Computed values

[DFT-r2SCAN] Mo2S2Sb [P21/m, #11], neutral Vac_Mo defect, 2e (0.34, 0.25, 0.52), Mo-rich environment: E_f = 2.3 eV
[r2SCAN+rVV10 shifted to the HSE06 gap] Hg3K2Te2 [C2/m, #12]: index of refraction at 589 nm along a principal axis tilted 32° from a = 2.97, refractive index at 589 nm for light polarized along b = 4.08, n (λ = 589 nm, E at 40° to c) = 4.33
[evGW@r2SCAN] CaPdO3 [Cmcm]: theoretical direct band gap = 2.905 eV
[DFT-PBEsol] AgNb2 [Fmmm, #69]: lowest Γ-point phonon frequency excluding acoustic modes (imaginary reported as negative) = 73.26 cm⁻¹